At the PBEsol level, SrIn2O4 in Fd-3m shows a unit cell volume (Z = 8) of 844.8 Å³.

According to r2SCAN+rVV10, Tl4Ag2Hg5Te8 in P-1 has a volume of the unit cell of 587.1 Å³, a number of formula units Z of 1 and a volume per atom of 30.90 Å³.

According to PET-MAD-S 1.6 (machine-learned potential), the potassium tantalum niobium oxide K2TaNbO6 in Fm-3m has a volume of the unit cell of 511.4 Å³, a number of formula units Z of 4 and a volume per atom of 12.79 Å³.

According to PBEsol, the aluminum vanadium oxide AlVO4 in Cmcm has a unit cell volume (Z = 4) of 259.2 Å³.

At the r2SCAN+D3(BJ) level, MgSn2O3 in Pmm2 shows a unit-cell volume (12 atoms) of 205.6 Å³.

At the PBE level, the molybdenum zirconium nitride MoZr2N3 in P-3m1 shows a unit cell volume of 68.64 Å³, a number of atoms in the cell of 6 and a volume per atom of 11.44 Å³.

At the MS0 level, Ba2IrCuO6 in Fm-3m shows a unit-cell volume of 528.4 Å³ and a number of atoms in the cell of 40.

At the PBEsol level, In2Ga3N5 in R3m shows a cell volume (hexagonal axes) of 389.5 Å³ and a number of formula units Z of 3.

At the PBEsol level, Nb6Mn5Ru in Immm shows a volume of the unit cell (24 atoms) of 339.9 Å³.

According to SevenNet-l3i5 (machine-learned potential), SrLuZn2Ga2 in P-3m1 has a cell volume (6 atoms) of 133.2 Å³.

At the SevenNet-0 (machine-learned potential) level, the Ir-Pt compound Ir2Pt7 in P-31m shows a conventional cell volume of 139.4 Å³ and a number of atoms in the cell of 9.

At the PBEsol level, the magnesium zinc oxide Mg2Zn3O5 in Imm2 shows a cell volume V of 236.9 Å³ and a number of formula units Z of 2.

According to HSE06, ordered Al0.6In0.4As in Imm2 has a volume of the unit cell (20 atoms) of 499.0 Å³ and a volume per atom of 24.95 Å³.

According to r2SCAN, the lanthanum cobalt silicide La3CoSi2 in Pnma has a unit-cell volume (Z = 4) of 611.3 Å³ and a volume per atom of 25.47 Å³.

At the HSE06 level, Ba7SrPb6Ti2O24 in R3 shows a conventional cell volume (hexagonal axes) of 1756 Å³ and a number of formula units Z of 3.

At the r2SCAN level, Cu in Cmcm shows a volume of the unit cell (4 atoms) of 48.20 Å³.

At the PBEsol level, the scandium zinc silicide Sc6Zn5Si in Cmmm shows a volume of the conventional unit cell (24 atoms) of 425.6 Å³ and a volume per atom of 17.73 Å³.

At the r2SCAN level, LaYIrO5 in P21 shows a unit cell volume (32 atoms) of 397.1 Å³.

At the PET-OMat-S (machine-learned potential) level, the lead oxide PbO2 in C2/m shows a volume of the conventional unit cell of 280.4 Å³, a number of formula units Z of 6 and a volume per atom of 15.58 Å³.

According to HISS, the Ti-V-Ag compound Ti2VAg in P4_2/mmc has a conventional cell volume of 125.8 Å³ and a number of formula units Z of 2.

At the r2SCAN+U+rVV10 level, the calcium manganese indium chloride CaMnInCl5 in C2/c shows a conventional cell volume (32 atoms) of 928.3 Å³ and a volume per atom of 29.01 Å³.

According to HSE06, the magnesium gold arsenide MgAu5As in P4/mmm has a unit cell volume (Z = 1) of 130.3 Å³.

At the PET-OMat-S (machine-learned potential) level, CuMgSe2 in R3m shows a unit-cell volume (hexagonal axes, 12 atoms) of 285.3 Å³.

According to AM05, the yttrium iridium cobalt silicide YIrCoSi2 in I-4m2 has a unit cell volume (Z = 2) of 152.1 Å³.

According to r2SCAN, the zirconium ruthenium boride Zr2RuB6 in Pbam has a cell volume V (Z = 4) of 350.3 Å³ and a volume per atom of 9.730 Å³.

According to PBE, the lead niobium titanium oxide Pb2NbTiO6 in P4/mmm has a unit-cell volume of 130.9 Å³ and a number of atoms in the cell of 10.

At the MACE-MPA-0 (machine-learned potential) level, SnCdO2 in Pm shows a cell volume of 208.4 Å³ and a number of formula units Z of 3.

At the r2SCAN+rVV10 level, MgSiTe3 in Pcca shows a unit-cell volume of 680.6 Å³ and a number of formula units Z of 4.

At the PBEsol level, Pu in Fddd shows a cell volume V (8 atoms) of 134.5 Å³ and a volume per atom of 16.81 Å³.

According to r2SCAN+rVV10, Cs2Sr2HfTi2O8F2 in Fmm2 has a unit cell volume of 1015 Å³ and a number of atoms in the cell of 68.

At the r2SCAN level, Sc4TaPN4 in Immm shows a unit cell volume of 248.9 Å³ and a number of formula units Z of 2.

According to r2SCAN, the sodium plutonium oxide Na5PuO4 in C2/m has a volume of the conventional unit cell (20 atoms) of 335.4 Å³ and a volume per atom of 16.77 Å³.